PBEsol+DMFT run on Pd₃In (0001) surface (P6₃/mmc), 6.8 Å film finished: maximum dynamically screened moment of a d shell in the paramagnetic state = 0.022 μB, maximum equal-time d-shell moment = 0.663 μB, quasiparticle mass renormalization = 1.039
DFT (r2SCAN) run on Y₂Pt (Pnma) finished: net spin moment = 0.0 μB per atom
DFT (r2SCAN) run on ScPdSn (P6̄2m) finished: volume-normalized absorption cross section of a small nanosphere in water (400–700 nm) = 17 μm²/μm³, volume-normalized absorption cross section of a small nanosphere in water (700–1350 nm) = 6.8 μm²/μm³
r²SCAN+rVV10 run on Fd-3m HfW2(100) on Pnma Sb2S3(100) (remark: this method failed a lab check: work of separation) finished: ideal work of separation = 3.66 J m-2